First-principles data

PBEsol gives Mg2Ge2P3As (space group No. 5) a cell volume of 361.0 Å³ and a number of formula units Z of 2.

MACE-MPA-0 (machine-learned potential) predicts that Zn2LiNaRb2O4 (space group No. 8) has a volume of the conventional unit cell of 321.4 Å³ and a number of atoms in the cell of 20.

PBEsol gives Zr2WSi2 (space group P4/mbm) a volume of the conventional unit cell (10 atoms) of 166.8 Å³.

BEEF-vdW gives cubic SrF2 (space group No. 225) a volume of the conventional unit cell of 207.8 Å³ and a number of atoms in the cell of 12.

HSE06 predicts that HfSc2SrO6 (space group No. 148) has a volume of the conventional unit cell (hexagonal axes, Z = 3) of 419.8 Å³.

r2SCAN+rVV10 gives SnLa2Sb2Te3 (space group No. 129) a cell volume V of 498.4 Å³ and a number of formula units Z of 2.

HSE12s gives MgSb2 (space group No. 98) a unit cell volume of 372.0 Å³ and a number of atoms in the cell of 12.

MACE-MPA-0+D3(BJ) (machine-learned potential) gives Lu2MgS4 (space group No. 122) a unit cell volume (Z = 4) of 522.5 Å³ and a volume per atom of 18.66 Å³.